DFT results

When a disordered solid solution of PbSe1−xSx (x = 0.889) [Fm-3m] is calculated with r2SCAN+rVV10, the energy of formation is -0.7 eV per atom. We ran DFT (LDA) on Cu2 Ge1 Hg1 Se3 Te1 [Cm] and found that its energy of formation is -0.1 eV per atom. When MgZr2Mo [P4/mmm] is calculated with r2SCAN+SOC, the energy of formation is 0.0 eV per atom. When MgZnPbMnO6 [R3] is calculated with DFT-PBEsol, the energy of formation is -1.6 eV per atom. We ran DFT (LDA) on Al2 Ca2 S2 Se3 [P-3m1] and found that its energy of formation is -1.5 eV per atom. We ran DFT-r2SCAN on Sr1 Zn3 [Pnma] and found that its energy of formation is -0.2 eV per atom. We ran DFT-r2SCAN on Ag2 Au4 Zn3 [C2/m] and found that its energy of formation is -0.1 eV per atom. When C6H8CuIN2 [P2_1/c] is calculated with r2SCAN+rVV10, the energy of formation is -0.1 eV per atom. We ran r2SCAN-L on Mn3 Nb2 Ti1 [P4/mmm] (remark: doubtful: it includes the strain energy of another functional's geometry) and found that its energy of formation is -0.2 eV per atom. When O1 P3 S4 Sc8 [R-3m] is calculated with DFT-r2SCAN, the energy of formation is -2.1 eV per atom. We ran PET-OMat-S (machine-learned potential) on As1 Ga4 N1 P2 [I-42m] and found that its energy of formation is -0.3 eV per atom. When Ti4CO [R-3m] is calculated with DFT-r2SCAN, the energy of formation is -1.3 eV per atom. We ran DFT-r2SCAN on VCu4ZnAl2 [P4/mmm] and found that its energy of formation is -0.2 eV per atom. We ran r2SCAN+rVV10 on Br3 Rh1 Sr4 [P2/c] and found that its energy of formation is -1.4 eV per atom. We ran DFT-r2SCAN on Ag6 F8 Rh1 [R-3m] and found that its energy of formation is -1.2 eV per atom. We ran DFT-HSE06 on Zr3Mo3Ge2Si [P-62m] and found that its energy of formation is -0.7 eV per atom. When Zn3PbTe4 [P-43m] is calculated with DFT-r2SCAN, the energy of formation is -0.4 eV per atom. We ran DFT-r2SCAN on Co1 Cu1 Hf1 Sc1 [F-43m] and found that its energy of formation is -0.3 eV per atom. When CuScOSe [P2221] is calculated with DFT-r2SCAN, the energy of formation is -1.9 eV per atom. When Sc2HfPd3Ge3 [Amm2] is calculated with PET-MAD-S 1.6 (machine-learned potential), the energy of formation is -0.9 eV per atom. When Cu1 In2 Pd4 Sr1 [R-3m] is calculated with DFT-r2SCAN, the energy of formation is -0.5 eV per atom. We ran DFT-r2SCAN on Hf2RuPd [P4/mmm] and found that its energy of formation is -0.7 eV per atom. We ran DFT-r2SCAN on Bi2 O6 Zn1 [P4_2/mnm] and found that its energy of formation is -1.1 eV per atom. We ran DFT-r2SCAN on Bi2 Cs2 O12 V2 W1 [C2/c] and found that its energy of formation is -2.2 eV per atom.